formula, symmetry, functional, result
Tl2HoErSe4, "P2/m, No. 10", r2SCAN+rVV10, volume of the unit cell 224.2 Å³; number of formula units Z 1
Zr2Co3Si5, Ibam, r2SCAN, volume of the unit cell (Z = 4) 543.2 Å³